Simulation summary

1. β-W(110) on a tetragonal TiAl(101) substrate: r2SCAN+rVV10 W_sep 4.48 J m⁻², shortest film–substrate distance 2.61 Å, contact potential difference Φ(W) − Φ(TiAl) 0.366 eV
2. RuAl(110) coating on C-terminated antiperovskite-structured Ti3AlC(111): r2SCAN+rVV10 (remark: this method failed its lab check) W_sep 4.60 J m⁻², adhesion work (no more than twice the surface energy of the metal) 4.60 J m⁻², contact angle 45 degrees
3. R-3m BaGeF6(10-10) on Fd-3m C(100): r2SCAN+rVV10 W_sep 0.29 J m⁻², shortest film–substrate distance 2.59 Å, potential step due to the interface dipole 0.05 eV
4. trigonal MgI2(0001) on a cubic GeTe(111) substrate: r2SCAN+rVV10 W_sep 0.251 J m⁻², shortest film–substrate distance 3.64 Å, potential step due to the interface dipole -0.386 eV
5. cubic TbHg(110) on a cubic AlP(110) substrate: r2SCAN+rVV10 (remark: this method failed a lab check: work of separation) W_sep 2.01 J m⁻²
6. cubic SrS(100) on a tetragonal CuInSe2(110) substrate: r2SCAN+rVV10 W_sep 0.392 J m⁻², shortest film–substrate distance 2.61 Å, potential step due to the interface dipole -1.13 eV
7. hexagonal LaCu2(10-11) on a cubic ScSe(100) substrate: r2SCAN+rVV10 W_sep 1.21 J m⁻², shortest film–substrate distance 2.53 Å, contact potential difference Φ(LaCu2) − Φ(ScSe) 0.13 eV
8. zinc-blende ZnTe(110) on a cubic PbSe(100) substrate, lattice match 4: r2SCAN+rVV10 W_sep 0.266 J m⁻², shortest film–substrate distance 2.55 Å, potential step due to the interface dipole 0.639 eV
9. cubic SrN2O6(110) on a SiC(110) [F-43m] substrate: r2SCAN+rVV10 W_sep 1.17 J m⁻², shortest film–substrate distance 1.49 Å, potential step due to the interface dipole -1.27 eV
10. R-3m RbSmO2(0001) on Cmcm BaPdS2(110): r2SCAN+rVV10 W_sep 0.31 J m⁻², shortest film–substrate distance 3.06 Å, potential step due to the interface dipole -1.24 eV
11. rhombohedral RbNdS2(10-14) on a cubic AlSb(110) substrate: r2SCAN+rVV10 W_sep 0.52 J m⁻², shortest film–substrate distance 2.34 Å, potential step due to the interface dipole -1.69 eV
12. Li(110) coating on Ru-terminated caesium chloride-structured RuSi(111): r2SCAN+rVV10 W_sep 2.29 J m⁻², adhesion work (no more than twice the surface energy of the metal) 1.10 J m⁻², contact angle 0 degrees, interfacial separation 1.62 Å
13. L12 VIr3(100) on an orthorhombic Bi2TeO6(010) substrate: r2SCAN+rVV10 (remark: this method failed a lab check: work of separation) W_sep 3.70 J m⁻²
14. orthorhombic BaGeO3(001) on a zinc-blende BeTe(100) substrate: r2SCAN+rVV10 W_sep 1.26 J m⁻², shortest film–substrate distance 1.52 Å, potential step due to the interface dipole -2.97 eV
15. Ga(010) on ZrO2(111) (baddeleyite structure): r2SCAN+rVV10 (remark: this method failed a lab check: a work of adhesion's change between two substrates) W_sep 0.71 J m⁻², adhesion work (no more than twice the surface energy of the metal) 0.71 J m⁻², contact angle 118 degrees
16. Fm-3m Rh(111) on Fm-3m Li2O(111): r2SCAN+rVV10 (remark: this method failed a lab check: work of separation) W_sep 0.77 J m⁻²